## hafnium disulphide in #166
r2SCAN+rVV10 results
vibrational Helmholtz free energy at 50 K: 39 meV/atom
vibrational Helmholtz free energy at 100 K: 36 meV/atom
vibrational Helmholtz free energy at 200 K: 19 meV/atom
vibrational Helmholtz free energy at 298 K: -7 meV/atom
vibrational Helmholtz free energy at 600 K: -128 meV/atom
vibrational Helmholtz free energy at 1000 K: -348 meV/atom

## MgCrAu6 in #123
r2SCAN+SOC results
orbital magnetic moment of chromium with spins along c: -0.040 μ_B

## Y6Ru5Ga in #71
DFT-r2SCAN results
remark: metallic, and in good metals electrons carry most of the heat
B/G: 2.14
longitudinal acoustic velocity: 4.83 km s⁻¹
speed of sound (transverse waves): 2.59 km s⁻¹
mean sound speed: 2.90 km s⁻¹
ΘD: 318 K
minimum lattice contribution to the thermal conductivity: 0.76 W/m-K

## BaLa5Te8(110) slab in #82, terminated by half a plane of Ba, with Te beneath
r2SCAN+rVV10 results
mean surface energy γ: 0.69 J/m²
mean tensile surface stress averaged over in-plane directions: 0.3 N/m

## monoclinic hafnia in #14, magnesium–scandium defect pair (Mg_Hf–Sc_Hf)
DFT-HSE06 results
remark: the host may rearrange around Mg_Hf–Sc_Hf(+1); the host may rearrange around Mg_Hf(+1)
pair binding energy (isolated defects minus complex) for Mg_Hf (q = +1) + Sc_Hf (q = 0) ⇌ (Mg_Hf-Sc_Hf) (q = +1): 0.57 eV

## ordered Sn0.5Ge0.5Se in #166
DFT-r2SCAN results
unit-cell parameter a: 4.107 Å
c-axis lattice parameter: 40.47 Å
theoretical density: 5.888 g/cc
avg. NN distance rNN: 2.893 Å
shortest Sn–X distance (X in the first shell): 2.976 Å
longest Sn bond length in the first coordination shell: 2.982 Å

## Sc12Ir3Br16 in #2
r2SCAN+rVV10 results
single-crystal elastic constant C45: 0.3 GPa
single-crystal elastic constant C46: 0.2 GPa
single-crystal elastic constant C56: 1.5 GPa

## I-42d CuInSe2(103) on I-42d AgGaS2(103)
DFT-HSE06 results
remark: not checked against measurements
valence band offset Ev(CuInSe2) − Ev(AgGaS2): 0.78 eV
conduction band offset Ec(CuInSe2) − Ec(AgGaS2): -0.76 eV

## Zr6Co2Ir in #71
DFT-r2SCAN results
magnetization M: 0.00 μB/atom

## Fr2K5O2Br3 in #139
r2SCAN+rVV10 shifted to the HSE06 gap results
index of refraction at 589 nm for light polarized perpendicular to the c-axis: 1.73
refractive index at 589 nm for light polarized along c: 1.91

## HfAuIn in #63
optB86b-vdW results
remark: doubtful: it includes the strain energy of another functional's geometry
formation energy: -0.35 eV atom⁻¹

## orthorhombic silicon disulfide in #72
r2SCAN+rVV10 results
hull distance: 7 meV/atom
cohesive energy per atom: 4.40 eV atom⁻¹
theoretical density: 2.10 g/cc
observed: cohesive energy 4.21 eV per atom (heats of formation), density 2020 kg/m³ (298 K)